Within PBEsol+SOC, Ag3Ga [Pm-3m] is found to have a unit cell volume of 65.45 Å³ and a number of atoms in the cell of 4. Ir$_2$Cu$_3$ [P4/nmm, tetragonal] was studied in r2SCAN meta-GGA, where its unit cell volume equals 126.4 Å³, its number of atoms in the cell equals 10 and its volume per atom equals 12.64 Å³. LiMg$_2$B [P$\bar{3}$m1, trigonal] was studied in r2SCAN meta-GGA, where its unit cell volume (8 atoms) equals 135.7 Å³. Within r2SCAN meta-GGA, PbY2O2 [I4/mmm] is found to have a unit cell volume (Z = 2) of 206.4 Å³.